PET-OMat-S (machine-learned potential) gives CaPdAuGa2 [I-4m2] a volume of the unit cell of 203.1 Å³ and a number of atoms in the cell of 10. SevenNet-l3i5 (machine-learned potential) gives Sr3Si2P4 [C2/c] a volume of the unit cell (36 atoms) of 907.9 Å³. r2SCAN+SOC gives Y2Cu3Si [R-3m] a unit cell volume (hexagonal axes, 18 atoms) of 300.8 Å³. DFT-r2SCAN predicts that Pb2SnTiO6 [Pmm2] has a volume of the conventional unit cell of 132.4 Å³ and a number of atoms in the cell of 10. DFT-r2SCAN gives AgCuZnSnTe4 [I-4] a unit cell volume of 485.6 Å³, a number of formula units Z of 2 and a volume per atom of 30.35 Å³. DFT-r2SCAN predicts that Ta4B3 [Pmmn] has a unit cell volume (28 atoms) of 342.4 Å³. vdW-DF3-opt2 predicts that MgNa2SnS4 [I-4] (remark: doubtful: it relaxed to a cell whose proportions differ from the given one's by over 8%) has a cell volume V of 404.2 Å³, a number of atoms in the cell of 16 and a volume per atom of 25.26 Å³. DFT-r2SCAN predicts that CsOs(PO4)2 [C2/m] has a unit-cell volume of 377.0 Å³ and a number of formula units Z of 2. DFT-r2SCAN gives Ti2Zn3Si [P2/m] a unit cell volume of 180.1 Å³, a number of atoms in the cell of 12 and a volume per atom of 15.01 Å³. DFT-r2SCAN predicts that Ir15Ga16 [R-3m] has a unit cell volume (hexagonal axes) of 1316 Å³, a number of formula units Z of 3 and a volume per atom of 14.15 Å³. GFN1-xTB (tight binding) gives TaNbW2SSe7 [Pm] a volume of the unit cell of 218.5 Å³, a number of formula units Z of 1 and a volume per atom of 18.21 Å³. DFT-r2SCAN predicts that BaCa2PdO5 [Immm] has a unit cell volume (Z = 2) of 250.6 Å³. PBE+D3(BJ) predicts that WMoO4 [Cm] has a unit cell volume of 137.1 Å³ and a number of formula units Z of 2. AM05 predicts that Ag2Ga2SeTe3 [C2] has a volume of the unit cell of 469.8 Å³, a number of formula units Z of 2 and a volume per atom of 29.36 Å³. MACE-MPA-0 (machine-learned potential) predicts that Ba2BiTaO6 [P4/mmm] has a cell volume V of 163.6 Å³, a number of formula units Z of 1 and a volume per atom of 16.36 Å³. DFT-r2SCAN gives K15In7Ir8O30 [Cm] a cell volume of 1654 Å³, a number of atoms in the cell of 120 and a volume per atom of 13.78 Å³. PET-OMat-S+D3(BJ) (machine-learned potential) predicts that alpha-BeBr2 has a unit cell volume of 316.0 Å³ and a number of atoms in the cell of 12. PET-MAD-S 1.6 (machine-learned potential) gives WMo2 [P-3m1] a unit cell volume (3 atoms) of 47.65 Å³. DFT-r2SCAN gives Y3Cu4Ge4 [Immm] a unit-cell volume (Z = 2) of 398.4 Å³. DFT-r2SCAN predicts that Li5MnN4 [P-42m] has a cell volume V of 93.30 Å³ and a number of atoms in the cell of 10. DFT-PBEsol gives Zn2SnAs3 [Cm] (remark: doubtful: it relaxed to a cell whose proportions differ from the given one's by over 8%) a unit cell volume (Z = 2) of 286.4 Å³. revPBE gives Li2In2GeS6 [Cc] a conventional cell volume of 1093 Å³ and a number of atoms in the cell of 44. SG4 gives InGa3As4 [Pm] a volume of the conventional unit cell (8 atoms) of 190.9 Å³. DFT-PBEsol predicts that AlNbO4 [P2/c] has a volume of the conventional unit cell of 120.2 Å³ and a number of formula units Z of 2. SevenNet-0 (machine-learned potential) gives FeNi2 [Cmcm] a conventional cell volume (Z = 4) of 132.7 Å³. DFT-r2SCAN gives Ta3C2Si [P6_3/mmc] a volume of the conventional unit cell (12 atoms) of 153.5 Å³ and a volume per atom of 12.79 Å³. MACE-MPA-0 (machine-learned potential) predicts that Sr2BiSb2 [Immm] has a unit cell volume (10 atoms) of 342.9 Å³ and a volume per atom of 34.29 Å³. PET-MAD-S 1.6 (machine-learned potential) gives HfVAl6 [P4/mmm] a unit cell volume of 125.8 Å³ and a number of formula units Z of 1. r2SCAN+D3(BJ) predicts that Lu6P3TeSe2 [C2/m] has a cell volume (Z = 2) of 529.4 Å³ and a volume per atom of 22.06 Å³. r2SCAN+SOC gives V5RuGe2 [P-4m2] a unit cell volume (Z = 1) of 105.4 Å³. DFT-r2SCAN predicts that Ni9Sn2Te [P4/mmm] has a cell volume V (12 atoms) of 151.3 Å³. SevenNet-0 (machine-learned potential) predicts that CuIn5S4Se4 [P-42m] has a volume of the unit cell (Z = 1) of 383.4 Å³.